DFT results

* corundum-type Mg4Ta2O9 (space group P-3c1), O(i): r²SCAN with HSE06 band edges (remark: further charges may be stable) transition level above valence band (+2/+1) 0.49 eV, transition level below conduction band (+2/+1) 5.46 eV, transition level above valence band (+1/0) 1.07 eV, transition level below conduction band (+1/0) 4.88 eV, transition level above valence band (0/-2) 3.09 eV, transition level below conduction band (0/-2) 2.87 eV
* RbScS2 (space group P63/mmc): DFT-LDA theoretical smallest direct gap 2.408 eV
* tetragonal Pt2CdAl intermetallic (space group P4/mmm): DFT (r2SCAN) phonon-limited resistivity at 300 K 5.4 μΩ cm
* tetragonal MgCu2SiSe4 (space group I-42m): DFT (PBEsol) lowest optical phonon at the zone centre (negative if imaginary) 53.52 cm⁻¹
* LaAgO3 (space group R-3c): DFT (r2SCAN) electrons per atom (filled shells, O 2p) 4.8, band centre from the Fermi level (filled shells, O 2p) -3.15 eV
* trigonal barium lutetium molybdenum oxide Ba3Lu2MoO9 (space group P-3m1): DFT (r2SCAN) energy above hull 0.0 meV/atom, cohesive energy 6.27 eV/atom, density 7.42 g/cm³
* Al2Se3 (space group P3m1), sheet, 2 layers: r²SCAN+rVV10 (remark: doubtful: the smearing may have much effect on the result) surface electron affinity 6.80 eV
* rhombohedral potassium yttrium selenide KYSe2 (space group R-3m): GW (G0W0 from r²SCAN) theoretical band gap 3.39 eV
* CuPS4 (space group C2/c), at 300 K: r²SCAN+rVV10 cubic forces at classical thermal displacements percent of harmonic 17, four phonon percent of heat carrying phonons scattering 24, tunnelling percent of conductivity 8
* rhombohedral IrPd3Al4 intermetallic (space group R3): DFT (r2SCAN) elastic constant (C15) 4.9 GPa
* chalcopyrite MgGeAs2, -1.2% (100) biaxial strain: hybrid DFT (HSE06) theoretical band gap 1.60 eV
* orthorhombic KNiAsO4·H2O (space group Pmn21): r²SCAN+U electrons per atom (filled shells, As 4s) 0.5, band centre from the valence band top (filled shells, As 4s) -8.28 eV, electrons per atom (filled shells, As 4p) 1.2, band centre from the valence band top (filled shells, As 4p) -4.54 eV, electrons per atom (filled shells, O 2p) 5.1, band centre from the valence band top (filled shells, O 2p) -2.79 eV
* monoclinic IrSiS (space group P21): DFT (r2SCAN) refractive indices for light polarised (at θ = 87° from z and φ = 0° from x) 3.726, refractive indices for light polarised (along b) 3.729, refractive indices for light polarised (at θ = 3° from z and φ = 180° from x) 3.800
* orthorhombic Ba4TeSI2 (space group Imma): DFT (r2SCAN) density 4.951 g/cm³, mean distance to the nearest neighbour 3.311 Å, lattice constant a 9.544 Å, lattice constant b 13.73 Å, lattice constant c 9.859 Å
* bilayer SnBi2Se4: r²SCAN+rVV10 (remark: this method failed a lab check: work of separation) work of separation 0.302 J/m²
* tetragonal ThHfSi2O8 (space group I-4m2): DFT (r2SCAN) theoretical band gap 5.22 eV
* Ca2Ni2O5 (space group P4/mmm), +2.4% biaxial strain in the (110) plane: hybrid DFT (HSE06) (remark: doubtful) theoretical band gap 0.81 eV
* TmPO4 (space group I41/amd), electrons: hybrid DFT (HSE06) Seebeck coefficient at 900 K (doping 1e+18 per cm³) -744 μV/K, Seebeck coefficient at 900 K (doping 1e+19 per cm³) -546 μV/K, Seebeck coefficient at 900 K (doping 1e+20 per cm³) -356 μV/K, Seebeck coefficient at 900 K (doping 1e+21 per cm³) -193 μV/K
* monoclinic potassium silver gold oxide K2AgAuO2 (space group C2/m): r²SCAN+D3(BJ) volume 24.5 Å³/atom
* orthorhombic cesium cadmium gold sulfide CsCdAuS2(111) slab (space group Cmme), outermost layer a half-occupied layer of Cs, subsurface a half-occupied layer of Au, a half-occupied layer of Cs and Cd: r²SCAN+rVV10 surface energy 0.54 J/m2
* rhombohedral ZnSc2GeO6 (space group R3), evaluated at temperature T = 300 K: DFT (r2SCAN) lattice thermal conductivity (a) 5.8 W/(m K), lattice thermal conductivity (b) 5.8 W/(m K), lattice thermal conductivity (c) 5.7 W/(m K)
* orthorhombic TiPd6In5 intermetallic (space group Cmmm): DFT (r2SCAN) nearest neighbours (Ti–Pd) 2.73 Å, nearest neighbours (Pd–In) 2.76 Å
* trigonal SrZn2Bi2 intermetallic (space group P-3m1): r²SCAN+rVV10 colour CIELAB (L*) 74, colour CIELAB (a*) 0.00, colour CIELAB (b*) -6, colour CIELAB (C*) 6
* trigonal Li2SrSiO4 (space group P3121): DFT (r2SCAN) bulk modulus 96 GPa
* AsS2 (space group P21), F on S's site, site 2a at 0.32 0.51 0.44, in the growth that favours it most: r²SCAN+rVV10 with HSE06 band edges (remark: further charges may be stable) formation energy with Fermi level in mid gap 1.11 eV
* Pt(111)/La10Si8O3(10-10) interface: r²SCAN+rVV10 work of separation 3.89 J/m², shortest distance across 2.34 Å, contact potential 2.73 eV
* tetragonal V5Fe4Zn intermetallic (space group P4/mmm): DFT (r2SCAN) bulk modulus 122 GPa
* trigonal W2MoTe2Se2S2 (space group P3m1): r²SCAN+rVV10 energy above hull 98 meV/atom, cohesive energy 4.89 eV/atom, density 7.93 g/cm³, formation energy with spin-orbit coupling -0.496 eV/atom
* rhombohedral BaSrNF (space group R3m), n-type carriers: HSE06 + SOC Seebeck coefficient at 300 K (doping 1e+18 per cm³) -375 μV/K, Seebeck coefficient at 300 K (doping 1e+19 per cm³) -190 μV/K, Seebeck coefficient at 300 K (doping 1e+20 per cm³) -105 μV/K, Seebeck coefficient at 300 K (doping 1e+21 per cm³) -52 μV/K
* monoclinic CaGe4O9 (space group C2), evaluated at temperature T = 300 K: DFT (r2SCAN) lattice thermal conductivity (a) 4.2 W/(m K), lattice thermal conductivity (b) 3.1 W/(m K), lattice thermal conductivity (c) 7.7 W/(m K)
* orthorhombic tungsten tantalum silicide W2TaSi6 (space group Fmmm): rMS-RPBEl density of states within about 0.2 eV of the Fermi level 0.257 states/eV per atom
* tetragonal YFeGa5 intermetallic (space group P4/mmm): DFT (r2SCAN) volume 17.4 Å³/atom